Calculated properties

crystal; symmetry; case; functional; remark; Seebeck coefficient at 300 K (doping 1e+18 per cm³) [μV/K]; Seebeck coefficient at 300 K (doping 1e+19 per cm³) [μV/K]; Seebeck coefficient at 300 K (doping 1e+20 per cm³) [μV/K]; Seebeck coefficient at 300 K (doping 1e+21 per cm³) [μV/K]
tetragonal NdCuOTe; P4/nmm; holes; r2SCAN + SOC; -; 446; 255; 110; 43
tetragonal Sr4Al6CrO16; I-4m2; electrons; r2SCAN + SOC; The electrons are so heavy that they may hop rather than move in bands, which the calculation assumes; -688; -490; -293; -100
orthorhombic BaSrSn; Pnma; electrons; HSE06 + SOC; -; -392; -207; -85; -26
KAl(CO3)(OH)2; Cmcm; electrons; HSE06 + SOC; -; -428; -235; -81; -35